Calculated properties

Formula; Space group; Method; Result
VSnInCl6; P312, #149; r2SCAN+U+rVV10; "cell volume 261.6 Å³; number of atoms in the cell 9"
Al4AgCuNi6; I4/mmm, #139; r²SCAN; "cell volume V 286.4 Å³; number of atoms in the cell 24"
ThSiTe; I4/mmm, #139; r2SCAN+rVV10; "unit cell volume (12 atoms) 318.7 Å³; volume per atom 26.56 Å³"
C14 Fe2Sc; -; vdW-DF-cx; "cell volume 160.7 Å³; number of formula units Z 4"